anti-CdI2-type dititanium oxide (Ti2O), +1.5% shear strain between [11-20] and [1-100] | PBEsol+DMFT | Sommerfeld coefficient 3.024 mJ/(mol K²)
FeMn2O3 (space group #119), temperature: 300 | PET-OMat, anharmonic (SCPH), at 300 K, on a structure that the potential relaxed and DFT didn't | mean atomic volume at 300 K by SCPH with a machine-learned force field (MLFF) 14.05 Å^3/atom | lattice vibrational entropy at T = 300 K (SCPH, ML force field) 151.2 J/(mol K)
L21 SnCuNi2 | r²SCAN | convex hull distance ΔE_hull 39 meV per atom | energy of cohesion 4.21 eV per atom | density of states at the Fermi level 0.51 per eV per atom | bare linear specific-heat coefficient γb 4.76 mJ/(mol K²) | mass per unit volume 9.61 g/cm^3 | E_form (SOC) -0.094 eV per atom
Ti5Zn3 (space group P4/mmm) | r²SCAN | convex hull distance ΔE_hull 3 meV per atom | energy of cohesion 3.68 eV per atom | density of states at the Fermi level 0.74 per eV per atom | bare linear specific-heat coefficient γb 13.84 mJ/(mol K²) | mass per unit volume 5.68 g/cm^3
Ag4FeSc5 (space group #123) | PBEsol+DMFT | Sommerfeld coefficient 21.68 mJ/(mol K²)
thorium oxysulfide (ThOS) (space group #129) | r²SCAN | phonon entropy Sph(50 K) 6.6 J/(mol K) | phonon entropy Sph(100 K) 23.1 J/(mol K) | phonon entropy Sph(200 K) 54.9 J/(mol K) | phonon entropy Sph(298 K) 79.5 J/(mol K) | phonon entropy Sph(600 K) 127.8 J/(mol K) | phonon entropy Sph(1000 K) 165.3 J/(mol K) [measured: standard entropy = 76.34 J/(mol K) (PbFCl type, 298.15 K, integrated measured heat capacity)]
ZrFe2SiC (space group Cmcm) | r²SCAN | convex hull distance ΔE_hull 99 meV per atom | energy of cohesion 5.90 eV per atom | density of states at the Fermi level 0.36 per eV per atom | bare linear specific-heat coefficient γb 4.20 mJ/(mol K²) | mass per unit volume 6.44 g/cm^3
AuSn with 1/10 substitution of Au atoms by Fe and 2/10 substitution of Sn atoms by Pb | r²SCAN | relative formation volume 2.10 % | enthalpy of formation from the elements -0.130 eV/atom | energy relative to the lowest-energy decomposition products 0.036 eV/atom
HfMnF6 (space group #148) | r2SCAN+U | phonon entropy Sph(50 K) 26.4 J/(mol K) | phonon entropy Sph(100 K) 76.8 J/(mol K) | phonon entropy Sph(200 K) 163.2 J/(mol K) | phonon entropy Sph(298 K) 227.2 J/(mol K) | phonon entropy Sph(600 K) 354.4 J/(mol K) | phonon entropy Sph(1000 K) 453.6 J/(mol K)
Sc2MnNa3S6 (space group #12) | r²SCAN | convex hull distance ΔE_hull 31 meV per atom | energy of cohesion 4.38 eV per atom | density of states at the Fermi level 0.04 per eV per atom | bare linear specific-heat coefficient γb 1.1 mJ/(mol K²) | mass per unit volume 2.87 g/cm^3
C4H9CuNO3 (space group #14) | r2SCAN+rVV10 | phonon entropy Sph(50 K) 20 J/(mol K) | phonon entropy Sph(100 K) 58 J/(mol K) | phonon entropy Sph(200 K) 130 J/(mol K) | phonon entropy Sph(298 K) 191 J/(mol K) | phonon entropy Sph(600 K) 344 J/(mol K) | phonon entropy Sph(1000 K) 500 J/(mol K)
Pt2Sn3 | r²SCAN | relative formation volume -4.70 % | enthalpy of formation from the elements -283.5 kJ/mol | energy relative to the lowest-energy decomposition products -3.10 kJ/mol | Young's modulus of elasticity 96.5 GPa | incompressibility 119 GPa | rigidity modulus 35 GPa
InMgSc2 (space group #47) | r²SCAN | convex hull distance ΔE_hull 43 meV per atom | energy of cohesion 3.36 eV per atom | density of states at the Fermi level 0.74 per eV per atom | bare linear specific-heat coefficient γb 7.00 mJ/(mol K²) | mass per unit volume 4.19 g/cm^3
FeRhAl2 (space group P4/mmm), on the lattice of FeCoAl2 | PBEsol+DMFT | Sommerfeld coefficient 9.440 mJ/(mol K²)
Bi7Zr10 (space group #162) | r²SCAN | convex hull distance ΔE_hull 0.0 meV per atom | energy of cohesion 4.75 eV per atom | density of states at the Fermi level 0.62 per eV per atom | bare linear specific-heat coefficient γb 24.8 mJ/(mol K²) | mass per unit volume 9.75 g/cm^3 | E_form (SOC) -0.426 eV per atom
NbPdCa2O6 (space group #11) | r²SCAN | heat capacity Cv at 50 K 25 J/(mol K) | heat capacity Cv at 100 K 81 J/(mol K) | heat capacity Cv at 200 K 160 J/(mol K) | heat capacity Cv at 298 K 198 J/(mol K) | heat capacity Cv at 600 K 234 J/(mol K) | heat capacity Cv at 1000 K 244 J/(mol K)